Calculated properties

We ran r2SCAN+rVV10 on monoclinic Al2AmBr8 (No. 13) and found that its hole effective density of states (Nv) at 300 K is 1.9e+21 cm^-3 and its E(VB) − E(VB−1) in the spin channel of the valence-band maximum is 0.00 eV. We ran r2SCAN meta-GGA on cubic Ba6CmO8 (No. 225) and found that its hole effective density of states (Nv) at 300 K is 4.4e+20 cm^-3, its E(VB) − E(VB−1) in the spin channel of the valence-band maximum is 0.00 eV and its separation of the valence-band edges of the two spin channels is 0.73 eV. We ran r2SCAN+rVV10 on monoclinic Rb2NpPuS4 (No. 10) and found that its hole effective density of states (Nv) at 300 K is 4.2e+19 cm^-3, its E(VB) − E(VB−1) in the spin channel of the valence-band maximum is 0.32 eV and its separation of the valence-band edges of the two spin channels is 2.28 eV. When monoclinic Rb2InNpBr6 (No. 14) is calculated with r2SCAN+rVV10, the hole effective density of states (Nv) at 300 K is 1e+20 cm^-3, the E(VB) − E(VB−1) in the spin channel of the valence-band maximum is 0.00 eV and the separation of the valence-band edges of the two spin channels is 0.91 eV. When Sc2V2O7 (Fd-3m) is calculated with r2SCAN+U, the hole effective density of states (Nv) at 300 K is 4.7e+20 cm^-3, the E(VB) − E(VB−1) in the spin channel of the valence-band maximum is 0.00 eV and the separation of the valence-band edges of the two spin channels is 1.11 eV. We ran r2SCAN+U+rVV10 on monoclinic Fe2CrCl8 (No. 8) and found that its hole effective density of states (Nv) at 300 K is 6.1e+20 cm^-3, its E(VB) − E(VB−1) in the spin channel of the valence-band maximum is 0.84 eV and its separation of the valence-band edges of the two spin channels is 0.63 eV. We ran r2SCAN meta-GGA on rhombohedral LiPuF6 (No. 148) and found that its hole effective density of states (Nv) at 300 K is 3.6e+21 cm^-3, its E(VB) − E(VB−1) in the spin channel of the valence-band maximum is 0.00 eV and its separation of the valence-band edges of the two spin channels is 1.27 eV. When Ni2Fe3V(PO4)6 (R3) is calculated with r2SCAN+U, the hole effective density of states (Nv) at 300 K is 2.3e+20 cm^-3, the E(VB) − E(VB−1) in the spin channel of the valence-band maximum is 0.04 eV and the separation of the valence-band edges of the two spin channels is 0.00 eV. When cubic Cs2NaNpBr6 (No. 225) is calculated with r2SCAN+rVV10, the hole effective density of states (Nv) at 300 K is 1e+21 cm^-3, the E(VB) − E(VB−1) in the spin channel of the valence-band maximum is 0.00 eV and the separation of the valence-band edges of the two spin channels is 2.09 eV. When cubic Fr2LiGdI6 (No. 225) is calculated with r2SCAN+rVV10, the hole effective density of states (Nv) at 300 K is 2.5e+20 cm^-3, the E(VB) − E(VB−1) in the spin channel of the valence-band maximum is 0.00 eV and the separation of the valence-band edges of the two spin channels is 0.01 eV. When cubic Fr2NaAmBr6 (No. 225) is calculated with r2SCAN+rVV10, the hole effective density of states (Nv) at 300 K is 4.6e+20 cm^-3, the E(VB) − E(VB−1) in the spin channel of the valence-band maximum is 0.00 eV and the separation of the valence-band edges of the two spin channels is 0.98 eV. When monoclinic CaMo2O4 (No. 8) is calculated with r2SCAN+U, the hole effective density of states (Nv) at 300 K is 1.4e+20 cm^-3, the E(VB) − E(VB−1) in the spin channel of the valence-band maximum is 0.13 eV and the separation of the valence-band edges of the two spin channels is 0.19 eV. When Ba2PtAmO6 (C2/m) is calculated with r2SCAN meta-GGA, the hole effective density of states (Nv) at 300 K is 1.5e+20 cm^-3, the E(VB) − E(VB−1) in the spin channel of the valence-band maximum is 0.06 eV and the separation of the valence-band edges of the two spin channels is 0.06 eV. When trigonal TlAgPuBr6 (No. 163) is calculated with r2SCAN+rVV10, the hole effective density of states (Nv) at 300 K is 4e+19 cm^-3, the E(VB) − E(VB−1) in the spin channel of the valence-band maximum is 0.13 eV and the separation of the valence-band edges of the two spin channels is 0.08 eV. When rhombohedral CrWF6 (No. 148) is calculated with r2SCAN+U, the hole effective density of states (Nv) at 300 K is 4e+20 cm^-3, the E(VB) − E(VB−1) in the spin channel of the valence-band maximum is 0.03 eV and the separation of the valence-band edges of the two spin channels is 1.60 eV. When monoclinic AgMo2O2(PO4)(P2O7) (No. 14) is calculated with r2SCAN+U, the hole effective density of states (Nv) at 300 K is 1.7e+20 cm^-3, the E(VB) − E(VB−1) in the spin channel of the valence-band maximum is 0.00 eV and the separation of the valence-band edges of the two spin channels is 0.32 eV. When triclinic Ag2PbAlF8 (No. 2) is calculated with r2SCAN meta-GGA, the hole effective density of states (Nv) at 300 K is 1.9e+20 cm^-3, the E(VB) − E(VB−1) in the spin channel of the valence-band maximum is 0.56 eV and the separation of the valence-band edges of the two spin channels is 0.44 eV. When cubic Fr2KYbCl6 (No. 225) is calculated with r2SCAN+rVV10, the hole effective density of states (Nv) at 300 K is 2.2e+20 cm^-3, the E(VB) − E(VB−1) in the spin channel of the valence-band maximum is 0.00 eV and the separation of the valence-band edges of the two spin channels is 0.15 eV. When SnWF6 (C2/c) is calculated with r2SCAN+U, the hole effective density of states (Nv) at 300 K is 3e+20 cm^-3, the E(VB) − E(VB−1) in the spin channel of the valence-band maximum is 0.09 eV and the separation of the valence-band edges of the two spin channels is 1.56 eV. We ran r2SCAN+U on triclinic Y4MgMn3O12 (No. 2) and found that its hole effective density of states (Nv) at 300 K is 3.4e+19 cm^-3, its E(VB) − E(VB−1) in the spin channel of the valence-band maximum is 0.15 eV and its separation of the valence-band edges of the two spin channels is 1.87 eV. We ran r2SCAN+U on trigonal CrW2O6 (No. 143) and found that its hole effective density of states (Nv) at 300 K is 2.4e+20 cm^-3, its E(VB) − E(VB−1) in the spin channel of the valence-band maximum is 0.09 eV and its separation of the valence-band edges of the two spin channels is 2.61 eV. When monoclinic Fe3O4F2 (No. 12) is calculated with r2SCAN+U, the hole effective density of states (Nv) at 300 K is 5.4e+19 cm^-3, the E(VB) − E(VB−1) in the spin channel of the valence-band maximum is 0.42 eV and the separation of the valence-band edges of the two spin channels is 0.11 eV. When C16H12CoN8 (P-1) is calculated with r2SCAN+rVV10, the hole effective density of states (Nv) at 300 K is 3.4e+20 cm^-3 and the E(VB) − E(VB−1) in the spin channel of the valence-band maximum is 0.09 eV. We ran r2SCAN+U on tetragonal Na2MoF6 (No. 136) and found that its hole effective density of states (Nv) at 300 K is 1.4e+21 cm^-3, its E(VB) − E(VB−1) in the spin channel of the valence-band maximum is 0.00 eV and its separation of the valence-band edges of the two spin channels is 2.89 eV. We ran HSE06 hybrid DFT on La5V3O7Se6 (Pmmn) and found that its hole effective density of states (Nv) at 300 K is 2.1e+20 cm^-3. When tetragonal Cs2TaI2Cl4 (No. 139) is calculated with r2SCAN+rVV10, the hole effective density of states (Nv) at 300 K is 2e+19 cm^-3, the E(VB) − E(VB−1) in the spin channel of the valence-band maximum is 2.53 eV and the separation of the valence-band edges of the two spin channels is 2.10 eV. We ran r2SCAN meta-GGA on cubic Np3PuO8 (No. 221) and found that its hole effective density of states (Nv) at 300 K is 4.9e+19 cm^-3, its E(VB) − E(VB−1) in the spin channel of the valence-band maximum is 0.28 eV and its separation of the valence-band edges of the two spin channels is 0.47 eV. When monoclinic Tl2Pu2HfSe6 (No. 12) is calculated with r2SCAN+rVV10, the hole effective density of states (Nv) at 300 K is 1.9e+19 cm^-3, the E(VB) − E(VB−1) in the spin channel of the valence-band maximum is 0.16 eV and the separation of the valence-band edges of the two spin channels is 0.61 eV. We ran r2SCAN+U on FeReF6 (C2/m) and found that its hole effective density of states (Nv) at 300 K is 3.2e+20 cm^-3, its E(VB) − E(VB−1) in the spin channel of the valence-band maximum is 0.30 eV and its separation of the valence-band edges of the two spin channels is 2.21 eV.